Simulation summary

| crystal | space group | system | theory | remark | result |
|---|---|---|---|---|---|
| Br2Mg3O6Te2 | C2/m, no. 12 | - | r2SCAN+rVV10 | elastically unstable | elastic tensor component C44 -0.3 GPa; elastic tensor component C55 25.6 GPa; elastic tensor component C66 26.2 GPa; elastic tensor component C15 -2.8 GPa; elastic tensor component C25 -7.1 GPa; elastic tensor component C35 -3.9 GPa |
| AsMnO6Pt | C2/c, no. 15 | - | r2SCAN+U | - | plasma frequency ωp 0.47 eV; root-mean-square Fermi velocity 1.52 ×10⁵ m/s; ρ0 × λ 388 ×10⁻¹⁶ Ω m²; lowest plasma frequency ωp 0.30 eV; highest plasma frequency ωp in any direction 0.57 eV; ρλ product along the best axis 298 ×10⁻¹⁶ Ω m² |
| InGaSe (In fraction 0.25) | R3m, no. 160 | random solid solution | HSE | - | theoretical VBM–CBM gap 1.62 eV |
| CaIrZn2 | Cmcm, no. 63 | - | r²SCAN | - | imaginary dielectric function ε2 (interband only) at 3 eV 8.6; imaginary dielectric function ε2 (interband only) at 5 eV 3.7 |